formula  space group  functional  unit cell volume (2 atoms) [Å³]  volume per atom [Å³]
NbCu  P-6m2  DFT (PBEsol)  29.64  14.82